Compound, Symmetry, Functional, Unit cell volume (Z = 2) [Å³], Volume per atom [Å³]
Ba8AgAu2N, Cmmm, DFT-r2SCAN, 1070, 44.59